Computed values

Cd5ZnS2Te4 (space group #8), (001) biaxial strain, ε = +3%; r²SCAN; average volume per atom: 31.6 Å³/atom
Na2CuP (space group #63), electrons in the conduction band; r2SCAN+SOC (remark: The undoped crystal's own electrons and holes change the coefficient by 10 μV/K or more up to 10¹⁸ per cm³ at 900 K, and the second set's often at heavier doping and lower temperature too. Those values hang on the gap, and on giving electrons and holes the same relaxation time. r2SCAN usually makes a gap too narrow. HSE06 gives these bands a gap of 1.31 eV); maximum power factor divided by relaxation time at 300 K with a Seebeck coefficient magnitude of at least 100 μV/K: 5.0 ×10¹⁰ W/(m K² s); maximum power factor divided by relaxation time at 600 K with a Seebeck coefficient magnitude of at least 100 μV/K: 29 ×10¹⁰ W/(m K² s)
KLi2TiCl6 (space group P-1); r2SCAN+U+rVV10 shifted to the HSE06 gap; calculated offset of the absorption onset above the band gap: 0.23 eV; energy at which direct absorption first reaches 10 per micrometre: 5.13 eV; α_dir(589 nm): 0.00 per μm; theoretical maximum power conversion efficiency of a 0.5 μm thick solar cell from direct absorption: 1.5 %
In4GeS3 (space group #139); r²SCAN; average volume per atom: 22.1 Å³/atom